Calculated properties

Task: estimate the r²SCAN+D3(BJ) result for Te5S [P1, triclinic].
Answer: conventional cell volume 197.6 Å³ and number of atoms in the cell 6

Q: What does PBEsol+D3 give for BaMgSbH [P4/nmm, tetragonal]?
A: The volume of the unit cell (Z = 2) is 191.3 Å³ and the volume per atom is 23.92 Å³.

Task: estimate the GGA-PBEsol result for BaV2O6 [C222].
Answer: volume of the unit cell (Z = 6) 837.6 Å³

Q: What does MACE-MPA-0+D3(BJ) (machine-learned potential) give for ordered W0.75Mo0.25Te0.25Se1.75 [Pm, monoclinic]?
A: The volume of the unit cell (12 atoms) is 253.7 Å³.

Task: estimate the r²SCAN result for SrMgO2 [P4/mmm].
Answer: volume of the conventional unit cell (4 atoms) 56.03 Å³

Q: What does HSE06+D3 give for Be3BrCl5 [Pna2_1, orthorhombic]?
A: The cell volume is 807.8 Å³ and the number of atoms in the cell is 36.

Task: estimate the GGA-PBEsol result for Mg3IrCu [Cmcm, orthorhombic].
Answer: unit-cell volume 322.8 Å³ and number of atoms in the cell 20

Q: What does GGA-PBEsol give for SrMoSe4 [I4_1/amd, tetragonal]?
A: The unit-cell volume (24 atoms) is 766.2 Å³.

Task: estimate the r²SCAN+rVV10 result for rock-salt ScBi [Fm-3m].
Answer: cell volume 214.4 Å³ and number of formula units Z 4

Task: estimate the GGA-PBEsol result for GdCr2Ge2 [I4/mmm, tetragonal].
Answer: cell volume (10 atoms) 163.7 Å³ and volume per atom 16.37 Å³

Q: What does SevenNet-0 (machine-learned potential) give for CuGaW2O8 [P2, monoclinic]?
A: The cell volume is 135.2 Å³, the number of atoms in the cell is 12 and the volume per atom is 11.26 Å³.

Q: What does HSE give for TaMoO4 [P-1, triclinic]?
A: The unit cell volume (12 atoms) is 138.7 Å³.